r²SCAN and r²SCAN+rVV10 run on MgGa2TeSe3 (P1) (remark: signs depend on the cell's orientation) finished: Pockels coefficient r22 = 0.28 pm/V, Pockels coefficient r21 = 0.28 pm/V, Pockels coefficient r33 = -0.19 pm/V, Pockels coefficient r12 = 0.17 pm/V, Pockels coefficient r61 = 0.12 pm/V, Pockels coefficient r62 = 0.00 pm/V